Calculated properties

1. sodium manganese carbonophosphate (Na₃Mn(CO₃)(PO₄)) (space group P2₁/m, No. 11): r2SCAN+U P-site V_zz 0.39 ×10²¹ V/m², EFG asymmetry parameter η at the P site 0.37
2. AgInCl₄ (space group P4̄2c, No. 112): r2SCAN+rVV10 avg. Bader vol. (Ag) 23.9 Å3, avg. Bader vol. (In) 17.4 Å3, avg. Bader vol. (Cl) 32.5 Å3
3. Pt₄PdNi (space group Cmmm, No. 65): PBEsol+DMFT maximum long-time d-shell magnetic moment in the paramagnetic phase 0.712 μB, instantaneous d-shell moment (maximum over sites) 1.070 μB
4. Mg4Rh (space group Pbam): r2SCAN meta-GGA partial DOS of Rh 4d states at E_F per eV and Rh atom 0.38
5. Sr2ScO3Cl (space group P4/nmm): r2SCAN meta-GGA softest optical mode frequency at q = 0 (negative if unstable) 54.82 1/cm, average ε_∞ 3.568, n_avg (long-wavelength limit, mean over directions) 1.889, double refraction (n_e − n_o) -0.010
6. Zr4AgGa (space group I422): HSE06 hybrid DFT cell volume per atom 20.8 Å³ per atom
7. CsRb2CdCl5 (space group I4/mcm): r2SCAN+rVV10 shortest Cd–Cl distance 2.45 Å, shortest Rb–Cl distance 3.19 Å, shortest Cs–Cl distance 3.66 Å
8. Li₉Co₇O₁₆ (space group P1̄, No. 2): r2SCAN+U paramagnetic Curie temperature θ_p -9.7 K
9. BaAuSn₂As (space group Cmcm, No. 63): r2SCAN+rVV10 ω_p 3.04 eV, Fermi velocity v_F (rms) 5.85 ×10⁵ m/s, product of electrical resistivity ρ and carrier mean free path λ 34.6 ×10⁻¹⁶ Ω m², minimum plasma frequency 2.98 eV, largest intraband plasma frequency 3.14 eV, product of bulk resistivity and mean free path (ρ_0λ) along the optimal axis 31.6 ×10⁻¹⁶ Ω m²
10. Ba₂Cu₃O₅ (space group Cmmm, No. 65): HSE06 hybrid DFT (remark: without scattering by spins) κ_ph(300 K) along a from HSE06 Boltzmann transport calculations 6.74 W/m-K, κ_lat along the b axis at room temperature from the phonon Boltzmann equation in HSE06 5.07 W/m-K, lattice thermal conductivity along the c axis at room temperature (BTE, HSE06) 3.15 W/m-K, HSE06-BTE average κ_lat at room temperature with no isotope scattering 5.01 W/m-K, lattice thermal conductivity (LTC) along the highest-LTC direction, HSE06-BTE, 300 K 6.74 W/m-K
11. CuMnTeO₆(001) (space group C2, No. 5): the study of adsorption in HSE06+D4 (starting from r2SCAN's structures) ΔE_ads(H₂O) at the HSE06-D4 level -1.15 eV, ΔE_ads(NH₃) at the HSE06-D4 level -1.47 eV, HSE06+D4 adsorption energy difference (H₂O minus NH₃) 0.32 eV
12. K₂PuO₂F₄ (space group C2/m, No. 12): r2SCAN meta-GGA net magnetic moment μ 0.22 Bohr magnetons per atom
13. Li₄V₂F₉ (space group P3̄c1, No. 165): r2SCAN meta-GGA r2SCAN BTE mean free path Λ_50 at 50% thermal conductivity accumulation at room temperature 9.7 nm, four-phonon (4ph) share of scattering among the phonons responsible for heat transport at room temperature from the Peierls–Boltzmann equation in r2SCAN 8.9 %
14. Ag₂YGaGeO₆ (space group C2, No. 5): CHGNet 0.3.0 (machine-learned potential) cell volume per atom 14.8 Å³ per atom
15. SrZn₂Ti₂O₇ (space group Imm2, No. 44): HSE06 hybrid DFT calculated E_g 4.17 eV
16. Ga₀.₇₄₅Al₀.₂₅₅As (space group F4̄3m, No. 216), random solid solution: HSE06 hybrid DFT calculated E_g 1.71 eV
17. Na₂TlBiBr₆ (space group R3, No. 146): r2SCAN+rVV10 calculated min. direct gap (incl. SOC) 2.17 eV
18. Y₃Au₂Si₃ (space group Cmcm, No. 63): r2SCAN meta-GGA net magnetic moment μ 0.14 Bohr magnetons per atom
19. SrUO4 (space group Pbcm), at 300 K: r2SCAN meta-GGA lattice thermal conductivity κ_L in the a direction 1.6 W/m-K, κ_lat (b axis) 2.3 W/m-K, c-axis lattice thermal conductivity 2.5 W/m-K
20. Ti₄WNi₃ (space group P4/mmm, No. 123): HSE06 hybrid DFT calculated E_g 0.00 eV
21. Fe₂AlO₄ (space group P4₁22, No. 91): r2SCAN+U Pugh's ratio B/G 2.56, longitudinal elastic wave velocity (v_l) 7.87 km s⁻¹, shear-wave speed c_s 3.99 km s⁻¹, mean sound velocity v_m 4.47 km s⁻¹, Debye temperature T_D 612 K, minimum lattice thermal conductivity 1.9 W/m-K
22. LuS2 (space group C2/m): HSE06 hybrid DFT B_0 79 GPa
23. Ba₂SiSe₄ (space group P2₁/m, No. 11): r2SCAN+D3(BJ)-ATM average ε_∞ 5.141, n_avg (long-wavelength limit, mean over directions) 2.267
24. Ta4Mo (space group I4/m): r2SCAN meta-GGA (remark: metallic, and in good metals electrons carry most of the heat) Wiedemann–Franz estimate of κ_e at room temperature 37 W/m-K, Pugh's ratio B/G 2.96, longitudinal elastic wave velocity (v_l) 4.46 km s⁻¹, shear-wave speed c_s 2.15 km s⁻¹, mean sound velocity v_m 2.42 km s⁻¹, Debye temperature T_D 277 K, minimum lattice thermal conductivity 0.72 W/m-K